r2SCAN+U run on FeLa2O6Pd (space group C2/m) finished: spin splitting between the valence band edges = 0.87 eV, spin splitting between the conduction band edges = 0.48 eV
r2SCAN+U run on BaMoNpO6 (space group C2) finished: spin splitting between the valence band edges = 1.76 eV, spin splitting between the conduction band edges = 0.37 eV
r²SCAN run on AsCl2Gd3S5 (space group Cc) finished: spin splitting between the valence band edges = 0.04 eV, spin splitting between the conduction band edges = 0.04 eV
r²SCAN run on O6WYb2 (space group P2/c) finished: spin splitting between the valence band edges = 0.48 eV, spin splitting between the conduction band edges = 2.47 eV